## Ni₄Pt₂PdFe [P-4m2]
r2SCAN results
remark: another spin order may be lower
magnetic moment per formula unit: 7.40 μB

## NiNdSi₂ [Cmcm]
r2SCAN results
remark: 4f moments left out
magnetic moment per formula unit: 0.00 μB

## SrGaAsO [Cmcm]
r²SCAN+rVV10 results
magnetic moment per formula unit: 0.00 μB

## ZnSrTe₂ [Cc]
r2SCAN results
magnetic moment per formula unit: 0.00 μB

## ZrCa₄N₄ [P-1]
r²SCAN+rVV10 results
magnetic moment per formula unit: 0.00 μB

## CrNa₃O₄ [I-42m]
LAK results
magnetic moment per formula unit: 1.00 μB

## Ag2BeSnTe4 [I-42m]
r2SCAN results
magnetic moment per formula unit: 0.00 μB

## Al₂Co₂S₅ [C2]
r²SCAN+rVV10 results
remark: the magnetic order is undecided
magnetic moment per formula unit: 3.00 μB